First-principles data

r2SCAN meta-GGA predicts that BHf$_{6}$Sb$_{2}$ (space group P$\bar{6}$2m) has a reflectivity for light of wavelength 450 nm of 45 %, a reflectivity for light of wavelength 550 nm of 53 %, a reflectivity for light of wavelength 633 nm of 55 % and a reflectivity for light of wavelength 650 nm of 55 %.

r²SCAN with HSE06 band edges gives a Mg atom occupying a Na lattice site in I$_{3}$NaO$_{8}$ (space group P$\bar{4}$) (site 1c at 0.5 0.5 0, in equilibrium with the phases into which the crystal would decompose) a formation energy ΔE$_{f}$ with the Fermi level at the center of the bandgap of 1.29 eV.

r²SCAN + SOC predicts that Br$_{4}$InLiNa$_{2}$ (space group Cmcm) has a spin splitting ΔE$_{VB}$ of 0.00 meV, a coefficient α of the SOC-induced valence-band spin splitting of 0.00 eV Å, a conduction-band spin splitting Δ$_{c}$ of 0.00 meV and a conduction-band spin-splitting coefficient α of 0.00 eV Å.

r²SCAN+U gives CuF$_{6}$InTl (space group Imma) an electric field gradient V$_{zz}$ at In of -5.57 ×10²¹ V/m², an asymmetry parameter of the electric field gradient at In of 0.68, an absolute value of the nuclear quadrupole coupling constant of indium of 104 MHz and a highest-frequency In NQR line of 16.7 MHz.

r2SCAN meta-GGA predicts that the (110) surface of Cu5As2 (space group Ibam) (ending in half a plane of Cu over As and Cu) has an isotropic surface stress f (tensile positive) of 0.8 N/m.

r2SCAN meta-GGA gives C$_{2}$GdMo (space group Pnma) a ρ × λ (worst axis) of 30.5 ×10⁻¹⁶ Ω m².

r²SCAN with HSE06 band edges gives a Fe atom occupying a Cu lattice site in BaCu$_{2}$O$_{2}$ (space group I4$_{1}$/amd) (in the growth that favours it most) a formation energy at the VBM for charge state 0 of 2.41 eV and a formation energy at the VBM for charge state -1 of 5.53 eV.

r2SCAN meta-GGA predicts that AlY$_{3}$ (space group Immm) has a Re ε$_{r}$ at 633 nm wavelength of 1.3 and an ε″(633 nm) of 18.

r2SCAN meta-GGA predicts that CoCrSi (space group Pnma) has an effective hole mass parallel to b of 2.0 m_e, an effective hole mass along the crystallographic c axis of 2.6 m_e and a m*$_{h}$,a of 3.5 m_e.

r²SCAN+U predicts that CaMnO$_{8}$P$_{2}$ (space group P$\bar{3}$) has an elastic constant C$_{11}$ of 140 GPa, an elastic constant C$_{12}$ of 25.5 GPa, an elastic constant C$_{13}$ of 51.1 GPa, an elastic constant C$_{33}$ of 102 GPa, an elastic constant C$_{44}$ of 46.5 GPa and an elastic constant C$_{14}$ of 6.9 GPa.

r2SCAN meta-GGA gives CuNi$_{2}$Rh (space group P4/mmm) a shortest Ni–Cu distance of 2.49 Å and a shortest Ni–Rh distance of 2.56 Å.

r2SCAN meta-GGA predicts that Li$_{14}$N$_{6}$O$_{3}$P$_{2}$ (space group P$\bar{3}$) (at 300 K) has a κ$_{L}$ of 7.3 W/(m K), a lattice thermal conductivity without isotope scattering of 7.3 W/(m K), a phonon thermal conductivity κ$_{ph}$ in grains of size 100 nm of 5.5 W/(m K), a phonon thermal diffusivity D$_{ph}$ of 2.3 mm²/s, a constant-volume heat capacity of 3.12 MJ/(m³ K) and a heat-capacity-weighted phonon–phonon linewidth in per cent of frequency of 2.1.

r²SCAN+rVV10 gives C$_{9}$H$_{4}$FeN$_{2}$O$_{4}$ (space group P2$_{1}$/c) a convex hull distance ΔE$_{hull}$ of 190 meV per atom, a cohesive energy (E$_{coh}$) of 5.66 eV atom⁻¹ and a D$_{calc}$ of 2.23 g/cm3.

r²SCAN + SOC gives electrons in Pb2(SeO4)F2 (space group C2/c) an absolute Seebeck coefficient S(T = 900 K) at doping level N = 1e+18 cm⁻³ of -744 μV/K, an absolute Seebeck coefficient S(T = 900 K) at doping level N = 1e+19 cm⁻³ of -545 μV/K, an absolute Seebeck coefficient S(T = 900 K) at doping level N = 1e+20 cm⁻³ of -349 μV/K and an absolute Seebeck coefficient S(T = 900 K) at doping level N = 1e+21 cm⁻³ of -161 μV/K.

AM05 gives GaPSr (space group P3m1) a computed bandgap of 0.00 eV.

r2SCAN meta-GGA gives CuRh$_{2}$Si (space group Fm$\bar{3}$m) a bare intraband plasma frequency ħω_p of 5.49 eV, a lowest plasmon frequency of 20.06 eV, a plasmonic quality factor −ε$_{1}$/ε$_{2}$ at 633 nm of 0.01, a solar-weighted absorptance of an optically thick sample of 42 %, a luminous transmittance of a 10 nm thick film of 24 % and an interband ε$_{2}$ averaged over 800–2500 nm of 22.